DFT results

monoclinic Hf2ZrNi2Rh2As4 (space group Pm)
functional: r2SCAN
elastic constant (C11): 219 GPa
elastic constant (C12): 113 GPa
elastic constant (C13): 115 GPa
elastic constant (C22): 225 GPa
elastic constant (C23): 128 GPa
elastic constant (C33): 240 GPa

monoclinic Ca2AlWO6 (space group P2_1/c)
functional: r2SCAN+U
highest phonon frequency: 846 cm-1
mean phonon frequency: 369 cm-1
Debye temperature of the mean phonon frequency: 708 K
widest phonon gap: 62 cm-1
zero point energy: 68.7 meV/atom
isochoric specific heat at 298 K: 0.488 J/(g K)

hexagonal Mg3RhAl3Si2 (space group P-62m)
functional: r2SCAN
field gradient Vzz (Al): 1.03 ×10²¹ V/m²
field gradient's asymmetry (Al): 0.23
quadrupole coupling size (Al): 3.66 MHz
highest NQR line (Al): 1.09 MHz

CaNi3 (space group R-3m)
functional: r2SCAN
bulk modulus: 116 GPa